Computed values

We ran r2SCAN on TiTaC in C2/m and found that its shear modulus is 123 GPa, its Young's modulus is 308 GPa, its Poisson ratio is 0.25, its density is 9.95 g/cm³, its hydrostatic bulk modulus is 208 GPa and its universal anisotropy index is 2.0.
We ran r²SCAN+rVV10 on CuInTeS in I212121 and found that its field gradient Vzz (Cu) is -2.20 ×10²¹ V/m², its field gradient's asymmetry (Cu) is 0.65, its quadrupole coupling size (Cu) is 11.7 MHz, its highest NQR line (Cu) is 6.25 MHz, its field gradient Vzz (In) is -3.59 ×10²¹ V/m² and its field gradient's asymmetry (In) is 0.17.
When an oxygen atom occupying a phosphorus lattice site in BaP$_{10}$ in Cmc2$_1$, no. 36 (Wyck. 4a, frac. coords. 0 0.19 0.58, most defect-favoring growth limit) is calculated with r²SCAN with HSE06 band edges, the formation energy with Fermi level at valence band top (charge +1) is 0.98 eV, the formation energy with Fermi level at valence band top (charge 0) is 2.24 eV and the formation energy with Fermi level at valence band top (charge -1) is 3.10 eV.
When Rb$_2$PdWS$_4$ in Fddd, no. 70 is calculated with r²SCAN+rVV10 shifted to the HSE06 gap, the refractive index at long wavelengths is 2.44, the electronic permittivity is 5.97, the refractive index at 589 nm is 2.97, the birefringence at long wavelengths is 0.391, the birefringence at 589 nm is 0.361 and the onset of direct absorption at 1 per μm is 2.00 eV.
When NbNi$_8$ in I4/mmm, no. 139 is calculated with r2SCAN, the mean Bader charge (Nb) is 1.30 e and the mean Bader charge (Ni) is -0.16 e.
We ran r2SCAN on CaGa in I4/mmm, no. 139 and found that its formation energy is -0.51 eV per atom.
We ran LDA on neutral hydrogen at an interstitial site in YAg$_6$Al$_4$ in P$\bar{6}$m2, no. 187 (33-atom supercell, referenced to the pure elements) (remark: doubtful: it includes the strain energy of another functional's geometry) and found that its formation energy is 0.08 eV.
We ran r2SCAN on Ba$_6$Ru$_3$O$_{14}$ in P3, no. 143 (remark: may be too low, without LO-TO splitting) and found that its highest phonon frequency is 805 cm-1.
We ran r²SCAN+U on RbBrF$_4$ in I4/mcm, no. 140 and found that its density is 3.41 g/cm³ and its energy above competing phases is -63 meV/atom.
We ran HSE06 on CdBe$_2$Se$_3$ in Fdd2, no. 43 and found that its calculated least direct gap is 3.34 eV and its calculated band gap with spin-orbit coupling is 3.23 eV.
When BaInSn$_2$ in Pnma, no. 62 is calculated with r2SCAN, the electrons per atom (filled shells, Sn 5s) is 1.5, the band centre from the Fermi level (filled shells, Sn 5s) is -7.49 eV, the electrons per atom (filled shells, Sn 5p) is 2.9 and the band centre from the Fermi level (filled shells, Sn 5p) is -2.83 eV.
When α-Hf$_2$O(PO$_4$)$_2$ is calculated with r2SCAN, the energy above hull is 0.0 meV/atom, the cohesive energy is 6.59 eV/atom, the density is 5.51 g/cm³ and the formation energy with spin-orbit coupling is -3.118 eV/atom.
We ran r²SCAN with HSE06 band edges on F on O's site in wolframite-type MgWO4 in P2/c (site 4g at 0.28 0.39 0.06) (remark: further charges may be stable) and found that its zero phonon line (hole capture at charge 0) is 3.64 eV, its relaxation energy (hole capture at charge 0) is 0.94 eV, its mean phonon energy (hole capture at charge 0) is 84 meV, its lower bound on the Huang Rhys factor (hole capture at charge 0) is 11.3, its classical barrier to nonradiative capture (hole capture at charge 0) is 1.92 eV and its emission peak if radiative (hole capture at charge 0) is 2.69 eV.
We ran r²SCAN+U+rVV10 on CuFeO(OH)F$_2$ in P1, no. 1 and found that its density is 4.78 g/cm³ and its energy above competing phases is 25 meV/atom.
We ran r2SCAN on Ba$_3$Be$_2$O$_5$ in P2$_1$/c, no. 14 and found that its mean Bader charge (Ba) is 1.55 e, its mean Bader charge (Be) is 1.73 e and its mean Bader charge (O) is -1.62 e.
We ran HSE06 on the (0 0 1) face of SrVHTeO$_6$ in P2$_1$/c, no. 14 (O termination above O and Sr, from the bulk band edges) and found that its surface ionization energy is 7.68 eV.
We ran r2SCAN on a chemically disordered alloy of Fe$_{0.233}$Nb$_{0.767}$B in Cmcm, no. 63 and found that its mixing energy is 97.1 meV/atom, its interaction parameter is 1.086 eV per shared site, its net spin moment is 0.30 μB/atom, its density is 7.27 g/cm³ and its volume above Vegard's law is 2.8 %.
We ran r²SCAN+rVV10 on a-Sb$_{45}$Ge$_{25}$Te$_{16}$Se$_{14}$ (remark: a learned potential made the glass) and found that its harmonic heat capacity (500 K) is 0.236 J/(g K) and its harmonic heat capacity (600 K) is 0.237 J/(g K).
We ran r2SCAN on NaAgSeTe2 in C2/c and found that its mean distance from Na to its 16 nearest neighbours is 3.877 Å.
We ran PBEsol+DMFT at 600 K with a fixed double counting on B2 VFe and found that its magnetic ions' share of the states at the poorer edge of the gap by DMFT, taken as 0 if there is no gap or a wide band sets it is 0.00 %.
When BaSm2Ti3O10 in Cmcm is calculated with r2SCAN, the mean Bader basin volume (Ba) is 24.9 Å³, the mean Bader basin volume (Sm) is 14.8 Å³, the mean Bader basin volume (Ti) is 6.9 Å³ and the mean Bader basin volume (O) is 13.2 Å³.
In the lab, Na6Fe2(CO3)4(SO4) (ferrotychite, Fd-3) shows a density of 2.79 g/cm³. When Na6Fe2(CO3)4(SO4) in Fddd is calculated with r²SCAN+U, the energy above hull is 0.0 meV/atom and the density is 2.90 g/cm³.
We ran r²SCAN+rVV10 on ordered In$_{0.5}$Al$_{0.5}$S in I4/mcm, no. 140 and found that its net magnetic moment is 0.00 μB per atom.
When the (10$\bar{1}$0) face of MnInO$_3$ in P6$_3$/mmc, no. 194 (MnO$_2$ termination above In$_2$O$_2$) is calculated with r²SCAN+U, the outer atoms move out from slab middle (O) is -0.08 Å and the outer atoms move out from slab middle (Mn) is -0.27 Å.